| crystal | symmetry | method | result |
|---|---|---|---|
| CaZn4Si3 | P4/mmm | DFT-r2SCAN | unit cell volume 139.4 Å³; number of formula units Z 1; volume per atom 17.42 Å³ |
| CaCs₂F₄ | I4/mmm, no. 139 | DFT-r2SCAN | unit cell volume 299.7 Å³; number of atoms in the cell 14 |
| NiCo₆Fe₂Lu₃ | R-3m, no. 166 | DFT-r2SCAN | unit cell volume (hexagonal axes, 36 atoms) 512.3 Å³ |
| WMoO6 | P21/c | PET-OMAD-S (machine-learned potential) | unit cell volume 212.8 Å³; number of formula units Z 2; volume per atom 13.30 Å³ |
| Hf₂CN | P4/mmm, no. 123 | DFT-PBE | unit cell volume (4 atoms) 48.79 Å³; volume per atom 12.20 Å³ |
| TiZrSrBaO₆ | F-43m, no. 216 | rigid-ion Morse (force field) | unit cell volume 537.5 Å³; number of atoms in the cell 40 |
| CoKS₂ | R3m, no. 160 | mBEEF | unit cell volume (hexagonal axes, Z = 3) 223.2 Å³; volume per atom 18.60 Å³ |
| Nb₅TaC₃ | Cm, no. 8 | PET-OMAD-S (machine-learned potential) | unit cell volume 247.6 Å³; number of atoms in the cell 18; volume per atom 13.76 Å³ |
| GaB₃N₃As | R3m, no. 160 | HISS+SOC | unit cell volume (hexagonal axes) 215.0 Å³; number of formula units Z 3 |
| yttrium iron garnet (Y₃Fe₅O₁₂) | - | B3LYP | unit cell volume 1939 Å³; number of formula units Z 8; volume per atom 12.12 Å³ |
| AlWTaTi | F-43m, no. 216 | DFT-PBEsol | unit cell volume 257.2 Å³; number of atoms in the cell 16; volume per atom 16.07 Å³ |
| Pd₄Ti₂ZrAs₄ | Pm, no. 6 | DFT-r2SCAN | unit cell volume 189.2 Å³; number of formula units Z 1 |
| half-Heusler AlLiSi | - | revTPSS | unit cell volume (Z = 4) 206.0 Å³ |
| WZr₄N₅ | R-3m, no. 166 | DFT-r2SCAN | unit cell volume (hexagonal axes, Z = 3) 349.1 Å³ |
| TiTaSi | P-62m, no. 189 | DFT-PBEsol | unit cell volume 138.6 Å³; number of atoms in the cell 9; volume per atom 15.39 Å³ |
| SnBa | Cmcm, no. 63 | MACE-MPA-0 (machine-learned potential) | unit cell volume (Z = 4) 317.2 Å³ |
| ZnB₂GeN₄ | I-42m, no. 121 | DFT-PBEsol | unit cell volume 132.6 Å³; number of atoms in the cell 16; volume per atom 8.286 Å³ |
| BaCdAu2Zn | F222 | SevenNet-l3i5 (machine-learned potential) | unit cell volume 508.4 Å³; number of atoms in the cell 20; volume per atom 25.42 Å³ |
| cinnabar-type mercury(II) selenide | - | rVV10 | unit cell volume 165.3 Å³; number of atoms in the cell 6; volume per atom 27.56 Å³ |
| In₆As₃SbP₂ | P31m, no. 157 | DFT-PBEsol | unit cell volume 337.8 Å³; number of formula units Z 1; volume per atom 28.15 Å³ |
| C₉H₆Br₃N | P-1, no. 2 | r2SCAN+rVV10 | unit cell volume 482.6 Å³; number of formula units Z 2 |
| Y₆Ge₂AsS₃ | C2/m, no. 12 | DFT-r2SCAN | unit cell volume 562.3 Å³; number of formula units Z 2 |
| Ru3TiAl2 | P-3m1 | DFT-r2SCAN | unit cell volume 82.00 Å³; number of formula units Z 1 |
| Cd₃PbNa₂O₆ | P3₁12, no. 151 | DFT-HSE06 | unit cell volume (36 atoms) 469.1 Å³ |
| Au₈CuMg | P4/m, no. 83 | DFT-r2SCAN | unit cell volume 169.2 Å³; number of atoms in the cell 10 |
| Pd₅Hf | P2/m, no. 10 | DFT-HSE06 | unit cell volume (Z = 1) 93.57 Å³ |
| Ta₈MnLa₇O₈N₁₆ | P1, no. 1 | DFT-HSE06 | unit cell volume (Z = 1) 528.8 Å³ |
| Nb2CTeSe | P321 | r2SCAN+rVV10 | unit cell volume (70 atoms) 1338 Å³ |
| Ru₂CaSrO₆ | I-42m, no. 121 | DFT-PBEsol | unit cell volume 231.0 Å³; number of formula units Z 2; volume per atom 11.55 Å³ |
| TiPb₂O₄ | I4/mmm, no. 139 | DFT-r2SCAN | unit cell volume (Z = 2) 196.3 Å³ |
| ZrAu2Al2 | P4/nmm | DFT-PBEsol | unit cell volume (10 atoms) 178.8 Å³ |
| Sn₂NiPd | P4mm, no. 99 | vdW-DF2 | unit cell volume (Z = 1) 85.14 Å³; volume per atom 21.29 Å³ |